Q: What does DFT (r2SCAN) give for Mo8SiGe3 (space group P422)?
A: The lowest zone-centre optic mode frequency (negative when imaginary) is 102.2 cm-1.

Q: What does DFT (r2SCAN) give for Sr2Pd6BiP (space group Pmmn, orthorhombic)?
A: The mean Bader basin volume V_Bader of Sr is 19.1 Å^3, the mean Bader basin volume V_Bader of Pd is 22.0 Å^3, the mean Bader basin volume V_Bader of Bi is 28.2 Å^3 and the mean Bader basin volume V_Bader of P is 15.2 Å^3.